First-principles data

r²SCAN gives elpasolite AlH<sub>6</sub>K<sub>2</sub>Na an EFG V<sub>zz</sub> (K) of 0.00 ×10²¹ V/m², an EFG V<sub>zz</sub> (Na) of 0.00 ×10²¹ V/m², an EFG V<sub>zz</sub> (Al) of 0.00 ×10²¹ V/m², an EFG V<sub>zz</sub> (H) of 0.65 ×10²¹ V/m², a H-site field-gradient asymmetry parameter of 0.00 and a modulus of the hydrogen nuclear quadrupole coupling e²Qq/h of 0.045 MHz.
r²SCAN gives Mg<sub>4</sub>Ni<sub>4</sub>Y<sub>3</sub> (space group Immm) an EFG V<sub>zz</sub> (Mg) of -0.89 ×10²¹ V/m², a Mg-site field-gradient asymmetry parameter of 0.43, a modulus of the magnesium nuclear quadrupole coupling e²Qq/h of 4.26 MHz and a highest nuclear quadrupole resonance frequency of magnesium of 1.24 MHz.
r²SCAN+rVV10 predicts that Ba<sub>2</sub>NSnSr (space group P4/mmm) has an EFG V<sub>zz</sub> (Ba) of -23.3 ×10²¹ V/m², a Ba-site field-gradient asymmetry parameter of 0.26, a modulus of the barium nuclear quadrupole coupling e²Qq/h of 133 MHz, a highest nuclear quadrupole resonance frequency of barium of 67.3 MHz, an EFG V<sub>zz</sub> (Sr) of -17.3 ×10²¹ V/m² and a Sr-site field-gradient asymmetry parameter of 0.13.
r²SCAN gives Ca2Ni4InSb3 (space group P-4m2) an EFG V<sub>zz</sub> (Ca) of 0.72 ×10²¹ V/m², a Ca-site field-gradient asymmetry parameter of 0.96, a modulus of the calcium nuclear quadrupole coupling e²Qq/h of 0.712 MHz, a highest nuclear quadrupole resonance frequency of calcium of 0.137 MHz, an EFG V<sub>zz</sub> (In) of -9.41 ×10²¹ V/m² and an In-site field-gradient asymmetry parameter of 0.00.
r²SCAN+rVV10 predicts that Cl<sub>6</sub>Cu<sub>2</sub>InK (space group R-3) has an EFG V<sub>zz</sub> (Cl) of 11.3 ×10²¹ V/m², a Cl-site field-gradient asymmetry parameter of 0.81, a modulus of the chlorine nuclear quadrupole coupling e²Qq/h of 22.3 MHz and a highest nuclear quadrupole resonance frequency of chlorine of 12.3 MHz.
r²SCAN gives Mg2TiRh2 (space group Cmmm) an EFG V<sub>zz</sub> (Mg) of 0.74 ×10²¹ V/m², a Mg-site field-gradient asymmetry parameter of 0.81, a modulus of the magnesium nuclear quadrupole coupling e²Qq/h of 3.55 MHz, a highest nuclear quadrupole resonance frequency of magnesium of 0.969 MHz, an EFG V<sub>zz</sub> (Ti) of 1.17 ×10²¹ V/m² and a Ti-site field-gradient asymmetry parameter of 0.24.
r²SCAN+rVV10 predicts that EuAl2Te4 (space group P4/nbm) has an EFG V<sub>zz</sub> (Eu) of 4.08 ×10²¹ V/m², a Eu-site field-gradient asymmetry parameter of 0.00, a modulus of the europium nuclear quadrupole coupling e²Qq/h of 89.1 MHz, a highest nuclear quadrupole resonance frequency of europium of 26.7 MHz, an EFG V<sub>zz</sub> (Te) of -23.7 ×10²¹ V/m² and a Te-site field-gradient asymmetry parameter of 0.48.
r²SCAN predicts that BaNi<sub>2</sub>P<sub>2</sub>Y (space group P-3m1) has an EFG V<sub>zz</sub> (Ni) of 3.88 ×10²¹ V/m², a Ni-site field-gradient asymmetry parameter of 0.00, a modulus of the nickel nuclear quadrupole coupling e²Qq/h of 15.2 MHz, a highest nuclear quadrupole resonance frequency of nickel of 7.60 MHz, an EFG V<sub>zz</sub> (P) of -1.19 ×10²¹ V/m² and a P-site field-gradient asymmetry parameter of 0.00.
r²SCAN predicts that Zn2Ga3 (space group C2/m) has an EFG V<sub>zz</sub> (Zn) of 2.60 ×10²¹ V/m², a Zn-site field-gradient asymmetry parameter of 0.93, a modulus of the zinc nuclear quadrupole coupling e²Qq/h of 7.66 MHz and a highest nuclear quadrupole resonance frequency of zinc of 2.05 MHz.
r²SCAN predicts that Zn2Ga (space group I4/mmm) has an EFG V<sub>zz</sub> (Zn) of -6.60 ×10²¹ V/m², a Zn-site field-gradient asymmetry parameter of 0.00, a modulus of the zinc nuclear quadrupole coupling e²Qq/h of 19.5 MHz, a highest nuclear quadrupole resonance frequency of zinc of 5.84 MHz, an EFG V<sub>zz</sub> (Ga) of -10.7 ×10²¹ V/m² and a Ga-site field-gradient asymmetry parameter of 0.00.
r²SCAN+rVV10 predicts that Ba<sub>2</sub>S<sub>2</sub>Se<sub>2</sub>Si (space group P2<sub>1</sub>/m) has an EFG V<sub>zz</sub> (Si) of -0.53 ×10²¹ V/m², a Si-site field-gradient asymmetry parameter of 0.48, an EFG V<sub>zz</sub> (Se) of 22.8 ×10²¹ V/m² and a Se-site field-gradient asymmetry parameter of 0.13.
r²SCAN predicts that Co<sub>6</sub>NiTi<sub>5</sub> (space group Immm) has an EFG V<sub>zz</sub> (Ni) of 3.72 ×10²¹ V/m², a Ni-site field-gradient asymmetry parameter of 0.70, a modulus of the nickel nuclear quadrupole coupling e²Qq/h of 14.6 MHz and a highest nuclear quadrupole resonance frequency of nickel of 7.86 MHz.
r²SCAN+rVV10 predicts that Br<sub>6</sub>GaIn<sub>2</sub>La (space group R3) has an EFG V<sub>zz</sub> (La) of 3.45 ×10²¹ V/m², a La-site field-gradient asymmetry parameter of 0.00, a modulus of the lanthanum nuclear quadrupole coupling e²Qq/h of 17.2 MHz, a highest nuclear quadrupole resonance frequency of lanthanum of 3.68 MHz, an EFG V<sub>zz</sub> (Ga) of 1.36 ×10²¹ V/m² and a Ga-site field-gradient asymmetry parameter of 0.00.
r²SCAN predicts that HfZrO4 (space group I41md) has an EFG V<sub>zz</sub> (Hf) of 15.2 ×10²¹ V/m², a Hf-site field-gradient asymmetry parameter of 0.94, a modulus of the hafnium nuclear quadrupole coupling e²Qq/h of 1236 MHz, a highest nuclear quadrupole resonance frequency of hafnium of 240 MHz, an EFG V<sub>zz</sub> (Zr) of 7.47 ×10²¹ V/m² and a Zr-site field-gradient asymmetry parameter of 0.58.
r²SCAN gives Pd<sub>3</sub>Pt<sub>2</sub>Sr (space group P6/mmm) an EFG V<sub>zz</sub> (Sr) of 7.48 ×10²¹ V/m², a Sr-site field-gradient asymmetry parameter of 0.00, a modulus of the strontium nuclear quadrupole coupling e²Qq/h of 55.2 MHz and a highest nuclear quadrupole resonance frequency of strontium of 9.20 MHz.
r²SCAN predicts that CuNiTi<sub>6</sub> (space group I4/mmm) has an EFG V<sub>zz</sub> (Ni) of -0.43 ×10²¹ V/m², a Ni-site field-gradient asymmetry parameter of 0.79, a modulus of the nickel nuclear quadrupole coupling e²Qq/h of 1.67 MHz, a highest nuclear quadrupole resonance frequency of nickel of 0.915 MHz, an EFG V<sub>zz</sub> (Cu) of -2.74 ×10²¹ V/m² and a Cu-site field-gradient asymmetry parameter of 0.04.